Simulation summary

- hafnon (HfO4Si), (P_Si + v_Hf) complex: r2SCAN meta-GGA (remark: P_Si–v_Hf(-5) may not be converged; P_Si–v_Hf can rearrange into a lower defect) (-3/-5) CTL above the VBM 5.65 eV